DFT results

Compound & Space group & Functional & Density ρ [g/cm³] & Atomization energy per atom [eV atom⁻¹] & Density of states at the Fermi energy [per eV per atom] \\
\hline
YCoIrB2 & F222 & PBE & 8.93 & 6.43 & 0.47 \\
magnesium rhodium boride Mg$_3$Rh$_2$B$_{10}$ & #65 & r2SCAN & 4.49 & 5.38 & 0.051 \\